According to r2SCAN+rVV10, S3Br2 (P2/c) has a total spin moment of 0.00 μB/formula unit.
At the r²SCAN level, Rh$_2$NiAl intermetallic (#123) shows a total magnetic moment per formula unit of 0.00 μB.
According to r²SCAN, Sc5Sb3S (P63/mcm) has a magnetic moment per formula unit of 0.00 μB.
According to PBE+U, europium rhodium germanide (EuRh$_3$Ge$_7$) (#167) (remark: other calculations of this phase find no net moment) has a net moment per formula unit of 6.97 μB.
At the r²SCAN level, RuCoGeSi (#31) (remark: another spin order may be lower) shows a magnetic moment per formula unit of 0.88 μB.
According to B3LYP, nickel phosphide (Ni$_3$P) (#82) has a net magnetic moment of 0.00 μB/formula unit.
At the r²SCAN level, Ra2NiPt (P-3m1) shows a total spin moment per formula unit of 0.00 μB.
At the r²SCAN level, Co$_2$Pt$_3$ intermetallic (#139) shows a total spin moment of 5.28 μB/formula unit.
At the GGA-PBEsol level, MnFeNi6 (Fm-3m) shows a magnetic moment of 9.78 μB/formula unit.
According to r²SCAN, BaY2WTe6 (P63/m) has a net magnetic moment of 0.00 μB per formula unit.
According to r²SCAN, calcium cadmium oxide (CaCd$_4$O$_5$) (#87) has a magnetic moment per formula unit of 0.00 μB.
At the r2SCAN+SOC level, VSnS$_3$Se (#156) (remark: another spin order may be lower) shows a net moment of 1.05 μB per formula unit.
At the GGA-PBE level, Ce2ZnAs4 (P-4m2) shows a net magnetic moment of 0.00 μB/formula unit.
At the r²SCAN level, CdAs$_2$O$_6$ (#162) shows a total spin moment of 0.00 μB per formula unit.
According to r²SCAN, Mg$_2$IrCu$_3$ intermetallic (#166) has a net moment per formula unit of 0.00 μB.
According to GGA-PBEsol, VCu intermetallic (#11) has a magnetic moment per formula unit of 0.00 μB.
At the r2SCAN+rVV10 level, Cd$_2$HgSe$_2$S (#36) shows a total spin moment of 0.00 μB per formula unit.
At the HSE level, FeIn$_2$ intermetallic (#69) (remark: not the ground state) shows a total spin moment of 0.00 μB per formula unit.
According to r²SCAN, ZrRuH3 (Pm-3m) (remark: the magnetic order is undecided) has a magnetic moment per formula unit of 0.00 μB.
According to r²SCAN, GdPd2Si (Pnma) has a magnetic moment of 7.2 μB per formula unit.
According to r2SCAN-L, cobalt copper oxide (Co$_3$CuO) (#221) (remark: another spin order may be lower) has a net moment of 4.00 μB/formula unit.
According to r²SCAN, Li$_2$Pt$_2$Al$_3$Sn intermetallic (#160) has a total magnetic moment per formula unit of 0.00 μB.
At the r²SCAN level, barium rhodium iodide (Ba$_2$Rh$_2$I) (#194) (remark: the magnetic order is undecided) shows a total spin moment of 1.11 μB/formula unit.
At the r²SCAN level, YTa$_2$Os$_3$ intermetallic (#123) shows a total magnetic moment of 0.00 μB/formula unit.
According to GGA-PBE, V2GeC (P63/mmc) has a total magnetic moment of 0.00 μB/formula unit.
At the r²SCAN level, Pd2InGa (P4/mmm) shows a magnetic moment of 0.00 μB/formula unit.
At the r²SCAN level, CuRb$_2$Br$_3$Cl (#38) (remark: not the ground state) shows a net magnetic moment of 1.00 μB per formula unit.
According to GGA-PBE, cesium calcium yttrium chloride (CsCaYCl$_6$) (#216) has a net magnetic moment of 0.00 μB per formula unit.
At the GGA-PBEsol level, TaCo$_2$Ni intermetallic (#166) shows a magnetic moment of 0.18 μB per formula unit.
At the r2SCAN+rVV10 level, chromium iodide (CrI$_2$) (#71) shows a total magnetic moment of 0.00 μB/formula unit.
At the r2SCAN+rVV10 level, TiAgP$_2$S$_6$ (#5) (remark: the magnetic order is undecided) shows a net magnetic moment of 1.0 μB per formula unit.
At the r²SCAN level, MgAlSi2Te6 (P312) shows a total spin moment per formula unit of 0.00 μB.